Simulation summary

[PBEsol with independent particles and HSE06's gap, where absorption reaches 1 per μm] Hg2B5O9Cl·H2O (space group P1, triclinic), gap: HSE06, wavelength: 532, thickness: 500 (remark: by direct transitions alone, 0.39 eV above the indirect gap): optical absorption edge taken at α = 1 μm⁻¹ = 4.12 eV
[r2SCAN with independent particles and HSE06's gap, where absorption reaches 1 per μm] K2Mg2BiSb (space group P4/nmm, tetragonal), gap: HSE06, wavelength: 589, thickness: 500: optical absorption edge taken at α = 1 μm⁻¹ = 1.43 eV
[r2SCAN+U with independent particles and HSE06's gap, where absorption reaches 1 per μm] NaMgFeF6 (space group P-31c, trigonal), gap: HSE06, wavelength: 589, thickness: 500: optical absorption edge taken at α = 1 μm⁻¹ = 5.63 eV
[r2SCAN with independent particles and HSE06's gap, where absorption reaches 1 per μm] wolframite-type magnesium molybdate (space group P2/c, monoclinic): optical absorption edge taken at α = 1 μm⁻¹ = 3.96 eV
[r2SCAN+rVV10 with independent particles and HSE06's gap, where absorption reaches 1 per μm] CuCdSbSe4 (space group I-4): optical absorption edge taken at α = 1 μm⁻¹ = 0.98 eV
[r2SCAN+rVV10 with independent particles and G0W0's gap, where absorption reaches 1 per μm] HgGaBSe4 (space group Pc, monoclinic), gap: G0W0, wavelength: 589, thickness: 500: optical absorption edge taken at α = 1 μm⁻¹ = 2.44 eV
[r2SCAN with independent particles and HSE06's gap, where absorption reaches 1 per μm] Na2LiSb (space group P63/mmc), gap: HSE06, wavelength: 760, thickness: 500: optical absorption edge taken at α = 1 μm⁻¹ = 1.43 eV
[r2SCAN with independent particles and HSE06's gap, where absorption reaches 1 per μm] CaAsS3 (space group P2_1/c, monoclinic) (remark: by direct transitions alone, 0.13 eV above the indirect gap): optical absorption edge taken at α = 1 μm⁻¹ = 3.32 eV
[r2SCAN with independent particles and G0W0's gap, where absorption reaches 1 per μm] Na3PSe2S2 (space group P2_12_12, orthorhombic), gap: G0W0, wavelength: 365, thickness: 500 (remark: 0.97 eV above the gap): optical absorption edge taken at α = 1 μm⁻¹ = 4.55 eV
[r2SCAN with independent particles and HSE06's gap, where absorption reaches 1 per μm] Ba15Be4O12Te7 (space group P-3m1, trigonal): optical absorption edge taken at α = 1 μm⁻¹ = 1.74 eV
[r2SCAN+rVV10 with independent particles and HSE06's gap, where absorption reaches 1 per μm] HgZn2Cl6 (space group C2/m), gap: HSE06, wavelength: 589, thickness: 500 (remark: by direct transitions alone, 0.45 eV above the indirect gap): optical absorption edge taken at α = 1 μm⁻¹ = 4.69 eV
[r2SCAN+rVV10 with independent particles and HSE06's gap, where absorption reaches 1 per μm] Li3TaSe4 (space group P-43m) (remark: by direct transitions alone, 0.37 eV above the indirect gap): optical absorption edge taken at α = 1 μm⁻¹ = 3.84 eV